Computed values

Compound & Space group & Functional & Cell volume V [Å³] & Number of atoms in the cell & Volume per atom [Å³] \\
\hline
ordered K$_{0.5}$Li$_{0.5}$F & I$\bar{4}$2d, tetragonal & r2SCAN & 220.6 & 16 & 13.79 \\